Calculated properties

| crystal | space group | method | remark | result |
|---|---|---|---|---|
| Cd4HgS5 | I-4m2 | CAM-B3LYP | - | unit-cell volume 514.4 Å³; number of formula units Z 2 |
| tetragonal SnHg<sub>2</sub>ZnTe<sub>4</sub> | P-4m2 | r2SCAN+rVV10+SOC | - | unit cell volume (8 atoms) 280.0 Å³ |
| cubic aluminium monotelluride | Fm-3m | r2SCAN+SOC | - | volume of the unit cell (Z = 4) 200.0 Å³ |
| La6Sc2SO | Fm-3m | MACE-MPA-0 (machine-learned potential) | - | unit-cell volume (40 atoms) 1198 Å³ |
| Sr2ZnAsSb | P21/m | LDA | - | unit cell volume (Z = 2) 289.7 Å³ |
| orthorhombic Nb<sub>3</sub>Be<sub>2</sub>Ga<sub>2</sub>Si<sub>2</sub> | Immm | r2SCAN | - | conventional cell volume (18 atoms) 255.2 Å³ |
| Au2CuPbTe4 | Fmm2 | r2SCAN | - | cell volume 996.3 Å³; number of formula units Z 4; volume per atom 31.13 Å³ |
| InF | Cmcm | r2SCAN+rVV10 | - | cell volume 165.0 Å³; number of formula units Z 4 |
| orthorhombic nickel monosilicide | Pmmn | SevenNet-0 (machine-learned potential) | doubtful: it relaxed to a cell whose proportions differ from the given one's by over 8% | unit-cell volume (4 atoms) 46.72 Å³; volume per atom 11.68 Å³ |
| AgGaSnSe4 | I-4 | WC | - | unit cell volume 376.4 Å³; number of atoms in the cell 14 |
| ZrSe | I41md | PBEsol | - | unit cell volume (8 atoms) 155.2 Å³ |
| monoclinic magnesium silicon nitride | Cm | PET-MAD-S 1.6 (machine-learned potential) | - | unit cell volume (16 atoms) 169.7 Å³; volume per atom 10.60 Å³ |
| orthorhombic Ta<sub>4</sub>CuAu<sub>2</sub> | Cmmm | PET-OMat-S (machine-learned potential) | - | unit cell volume 238.7 Å³; number of atoms in the cell 14 |
| trigonal Cd<sub>2</sub>HgSeTe<sub>2</sub> | P3m1 | PBEsol | - | volume of the conventional unit cell (Z = 1) 194.5 Å³ |
| Sr2CaSnO | P4/mmm | LAK | - | unit cell volume 132.3 Å³; number of atoms in the cell 5 |
| monoclinic CaLa<sub>8</sub>Ru<sub>27</sub>Si<sub>17</sub>C | Cm | r2SCAN | - | unit-cell volume (Z = 2) 1774 Å³ |
| orthorhombic Zr<sub>2</sub>GeO<sub>6</sub> | Pbcn | r2SCAN | - | unit-cell volume 385.9 Å³; number of atoms in the cell 36 |
| PdNi5Te6Se2 | R3m | r2SCAN | - | volume of the conventional unit cell (hexagonal axes, Z = 3) 889.0 Å³ |
| wurtzite SiGe | - | PET-OMAD-S (machine-learned potential) | - | volume of the unit cell 84.76 Å³; number of formula units Z 2 |
| monoclinic CoNiAs<sub>4</sub> | P2/m | r2SCAN | - | volume of the unit cell 95.04 Å³; number of formula units Z 1; volume per atom 15.84 Å³ |
| cubic CaPtSi | P2<sub>1</sub>3 | r2SCAN | - | volume of the unit cell (Z = 4) 255.4 Å³ |
| Sr3AgFe2O8 | Pmm2 | r2SCAN+U | - | cell volume 179.2 Å³; number of formula units Z 1; volume per atom 12.80 Å³ |
| W3Ni | Pm-3m | PBEsol | - | unit cell volume (Z = 1) 57.52 Å³ |
| trigonal TcRu<sub>3</sub>B<sub>6</sub> | P3m1 | r2SCAN | - | volume of the conventional unit cell 93.80 Å³; number of formula units Z 1; volume per atom 9.380 Å³ |